r2SCAN gives monoclinic Ag2FrF7 in C2/c a volume of the unit cell of 732.0 Å³, a number of atoms in the cell of 40 and a volume per atom of 18.30 Å³.

r2SCAN predicts that tetragonal Ag2ZrHf in P4mm has a unit cell volume of 78.62 Å³, a number of formula units Z of 1 and a volume per atom of 19.66 Å³.

r2SCAN+rVV10 predicts that orthorhombic SrLi2SiTe4 in Pnma has a unit cell volume of 1070 Å³ and a number of formula units Z of 4.

PET-OMat-S (machine-learned potential) predicts that trigonal InAsAlP3 in P3m1 has a volume of the unit cell of 139.8 Å³ and a number of formula units Z of 1.